Calculated properties

At the PBEsol level, Be2Hg3SSe4 (space group #160) shows a unit cell volume (hexagonal axes) of 694.1 Å³ and a number of formula units Z of 3.